NaYPO₄F in C2/m; r2SCAN; rms displacement along one axis at 0 K (Na) 0.075 Å; rms displacement along one axis at 0 K (Y) 0.034 Å; rms displacement along one axis at 0 K (P) 0.039 Å; rms displacement along one axis at 0 K (O) 0.060 Å; rms displacement along one axis at 0 K (F) 0.063 Å
tetragonal Ba2YCu3O6 in P4/mmm; r2SCAN; rms displacement along one axis at 0 K (Ba) 0.037 Å; rms displacement along one axis at 0 K (Y) 0.036 Å; rms displacement along one axis at 0 K (Cu) 0.043 Å; rms displacement along one axis at 0 K (O) 0.061 Å
ordered Cr₂Se₁.₅S₁.₅ in R3; r2SCAN; rms displacement along one axis at 0 K (Cr) 0.042 Å; rms displacement along one axis at 0 K (Se) 0.039 Å; rms displacement along one axis at 0 K (S) 0.048 Å
Ba₁₂Cl₅F₁₉ in P6̄2m; r2SCAN; rms displacement along one axis at 0 K (Ba) 0.038 Å; rms displacement along one axis at 0 K (Cl) 0.062 Å; rms displacement along one axis at 0 K (F) 0.070 Å
BaSn2VF8 in P-1; r²SCAN+U; rms displacement along one axis at 0 K (Ba) 0.043 Å; rms displacement along one axis at 0 K (Sn) 0.041 Å; rms displacement along one axis at 0 K (V) 0.044 Å; rms displacement along one axis at 0 K (F) 0.070 Å
WZnO₄ in C2/c; r²SCAN+rVV10; rms displacement along one axis at 0 K (Zn) 0.045 Å; rms displacement along one axis at 0 K (W) 0.029 Å; rms displacement along one axis at 0 K (O) 0.056 Å
BaPtAs in P213; r²SCAN+rVV10; rms displacement along one axis at 0 K (Ba) 0.040 Å; rms displacement along one axis at 0 K (Pt) 0.035 Å; rms displacement along one axis at 0 K (As) 0.042 Å
SrZnOS in Cmc21; r2SCAN; rms displacement along one axis at 0 K (Sr) 0.043 Å; rms displacement along one axis at 0 K (Zn) 0.045 Å; rms displacement along one axis at 0 K (O) 0.058 Å; rms displacement along one axis at 0 K (S) 0.052 Å
AlSrIO₆ in P3̄1c; r2SCAN; rms displacement along one axis at 0 K (Sr) 0.041 Å; rms displacement along one axis at 0 K (Al) 0.044 Å; rms displacement along one axis at 0 K (I) 0.029 Å; rms displacement along one axis at 0 K (O) 0.054 Å
FeAsO₄ in Imma; r²SCAN+U; rms displacement along one axis at 0 K (Fe) 0.040 Å; rms displacement along one axis at 0 K (As) 0.035 Å; rms displacement along one axis at 0 K (O) 0.058 Å
C2H3O7PU in P21/c; r²SCAN+rVV10; rms displacement along one axis at 0 K (U) 0.031 Å; rms displacement along one axis at 0 K (H) 0.137 Å; rms displacement along one axis at 0 K (C) 0.062 Å; rms displacement along one axis at 0 K (P) 0.042 Å; rms displacement along one axis at 0 K (O) 0.067 Å
Mg6ZnVO8 in P4/mmm; r²SCAN+U; rms displacement along one axis at 0 K (Mg) 0.048 Å; rms displacement along one axis at 0 K (Zn) 0.040 Å; rms displacement along one axis at 0 K (V) 0.036 Å; rms displacement along one axis at 0 K (O) 0.052 Å
ordered CaSe₀.₈S₀.₂ in Immm; r²SCAN+rVV10; rms displacement along one axis at 0 K (Ca) 0.051 Å; rms displacement along one axis at 0 K (Se) 0.042 Å; rms displacement along one axis at 0 K (S) 0.053 Å
SnTe in Pnma; r²SCAN+rVV10; rms displacement along one axis at 0 K (Sn) 0.048 Å; rms displacement along one axis at 0 K (Te) 0.044 Å
quadruple perovskite Fe₄Cu₃LaO₁₂; r²SCAN+U; rms displacement along one axis at 0 K (La) 0.031 Å; rms displacement along one axis at 0 K (Cu) 0.036 Å; rms displacement along one axis at 0 K (Fe) 0.038 Å; rms displacement along one axis at 0 K (O) 0.053 Å
Ta₂AlO₆ in P4₂/mnm; r2SCAN; rms displacement along one axis at 0 K (Al) 0.042 Å; rms displacement along one axis at 0 K (Ta) 0.027 Å; rms displacement along one axis at 0 K (O) 0.052 Å